Calculated properties

crystal, theory, result
PaAs2(001)/Ag2SiS3(001) interface, r²SCAN+rVV10, shortest distance across 2.52 Å; interface dipole 0.258 eV
Cu3Sn(001)/BeTe(100) interface, r²SCAN+rVV10, shortest distance across 2.20 Å; interface dipole -0.65 eV
Ga2S3(010)/Te(10-10) interface, r²SCAN+rVV10, shortest distance across 2.61 Å
SrSn2As2(0001)/BaGeF6(11-20) interface, r²SCAN+rVV10, shortest distance across 3.00 Å; interface dipole 0.04 eV
"MoP(10-10)/ScAlN2(010) [wurtzite (10-10)] interface, fit 2", r²SCAN+rVV10, shortest distance across 1.80 Å; interface dipole 4.01 eV
"WN(0001)/KAlF4(001) interface, fit 2", r²SCAN+rVV10, shortest distance across 2.92 Å; interface dipole 0.600 eV
AuSn4(010)/Ba2ZrO4(001) interface, r²SCAN+rVV10, shortest distance across 2.14 Å; interface dipole 2.51 eV
TaN(10-10) (P-62m)/Bi2Te3(0001) interface, r²SCAN+rVV10, shortest distance across 2.71 Å
Sc3InN(100)/GeAsSe(001) interface, r²SCAN+rVV10, shortest distance across 2.58 Å; interface dipole -1.74 eV
Nb2AlC(0001)/Ag2ZnSnS4(001) interface, r²SCAN+rVV10, shortest distance across 2.43 Å; interface dipole 0.45 eV
Mg(0001)/GaSe(0001) (P63/mmc) interface, r²SCAN+rVV10, shortest distance across 3.12 Å; interface dipole -0.113 eV
Fe(100)/BaSrTi2O6(110) [perovskite (100)] interface, r²SCAN+rVV10, shortest distance across 1.92 Å; interface dipole -0.87 eV
TiN(100)/Bi4Ge3O12(110) interface, r²SCAN+rVV10, shortest distance across 1.84 Å; interface dipole -1.72 eV
WSi2(101)/rhombohedral Al2O3(0001) interface, r²SCAN+rVV10, shortest distance across 1.80 Å; interface dipole 1.26 eV
Cu3VS4(110)/Ca2Nb2O7(110) interface, r²SCAN+rVV10, shortest distance across 1.91 Å
ZrS(001)/Li2ZrF6(20-21) interface, r²SCAN+rVV10, shortest distance across 2.31 Å; interface dipole -0.22 eV